{"formula": "SiC", "sg": "P-6m2, no. 187", "xc": "GFN1-xTB (tight binding)", "cell volume (Z = 1) [Å³]": 19.55, "volume per atom [Å³]": 9.774}
{"formula": "CuCo2Nb3", "sg": "P4/mmm, no. 123", "xc": "LDA", "cell volume (6 atoms) [Å³]": 82.44}
{"formula": "CuPdRhZr", "sg": "Pmmm, no. 47", "xc": "r²SCAN", "cell volume [Å³]": 60.38, "number of atoms in the cell": 4}
{"formula": "Zr2S3Se", "sg": "Pm, no. 6", "xc": "HSE06+D3(BJ)", "cell volume [Å³]": 131.1, "number of formula units Z": 1, "volume per atom [Å³]": 21.85}